Calculated properties

Q: What does r2SCAN meta-GGA give for L12 Cu3Ag (Pm-3m)?
A: The unit cell volume is 51.77 Å³ and the number of atoms in the cell is 4.